First-principles data

Calculations on LiBi2Cl7 (P-1) with r2SCAN+rVV10 yield a unit cell volume (Z = 2) of 557.8 Å³.

Calculations on Cd<sub>3</sub>Mg<sub>3</sub>S<sub>2</sub>Te<sub>4</sub> (P3m1) with DFT-LDA yield a volume of the conventional unit cell (Z = 1) of 348.5 Å³.

Calculations on InPbPt<sub>5</sub> (P4/mmm) with GGA-PBE yield a cell volume of 130.2 Å³ and a number of formula units Z of 1.

With r2SCAN meta-GGA, we obtain for AlBa<sub>2</sub>BiO<sub>6</sub> (Fm-3m) a volume of the unit cell (Z = 4) of 536.8 Å³ and a volume per atom of 13.42 Å³.